First-principles data

formula  space group  measured  method  formation energy [eV per atom]
Rb₂NbI₂Cl₄  Fmmm  -  r²SCAN+rVV10  -1.69
Ga₂Se₃ (gallium(III) selenide)  P6₁  Ga2Se3 (cubic, F-43m): formation enthalpy = -408.8 kJ/mol (298 K)  DFT-HSE06  -0.70
InCl₃ (indium(III) chloride)  C2/m  formation enthalpy = -128.4 kcal/mol (298 K)  vdW-DF-cx  -1.27
Ba₄Ag₂Mn₂O₂(AsO₃)(AsO₄)₃  P1  -  r²SCAN+U  -2.10
Sr₂RhAl  R3m  -  DFT-PBEsol  -0.41
Cs₃Np₂Cl₉  R-3c  -  r²SCAN+U  -2.39
MgGa₂O₄ (magnesium gallate)  Pnma  -  DFT-r2SCAN  -2.27
antiperovskite Ni₃InN  -  -  DFT-r2SCAN  -0.14